Computed values

According to PET-OMat-S (machine-learned potential), Co2 Ir4 Mo1 Ta1 (Pm) (m/n superlattice, m = 1, n = 1) has a Debye temperature (elastic) of 411.5 K.
According to r²SCAN+U shifted to the HSE06 gap, CaMnO2 (Pmmn) has a refractive index n along [100] at λ = 589 nm of 1.98, a n (E ∥ b, λ = 589 nm) of 2.00 and a nc(589 nm) of 1.97.